Simulation summary

With PBEsol, we obtain for BaSrPt (I4mm) a unit cell volume (Z = 2) of 206.2 Å³.

Calculations on MgZnSi2P4 (I-4) with PBEsol yield a unit-cell volume (16 atoms) of 316.0 Å³ and a volume per atom of 19.75 Å³.

With r²SCAN+SOC, we obtain for S1 Se4 Sr5 (I4/mmm) a cell volume of 604.4 Å³ and a number of formula units Z of 2.

Calculations on Au2 Ba5 La1 O10 Sc3 (Cmcm) with r²SCAN yield a volume of the unit cell (84 atoms) of 1615 Å³.

Calculations on C1 In2 La1 Ru2 (P4/mmm) with PBEsol yield a unit cell volume (Z = 1) of 107.3 Å³.

Calculations on LuAuGe (P63mc) with PBEsol yield a volume of the unit cell (6 atoms) of 116.7 Å³.

Calculations on Ag2 S1 Se3 Sn1 Zn1 (Cm) with PET-MAD-S 1.6 (machine-learned potential) yield a volume of the unit cell of 406.4 Å³, a number of atoms in the cell of 16 and a volume per atom of 25.40 Å³.

With r²SCAN, we obtain for Cd1 Hf2 Mg1 Pt3 (Pm) a unit-cell volume (14 atoms) of 262.7 Å³ and a volume per atom of 18.76 Å³.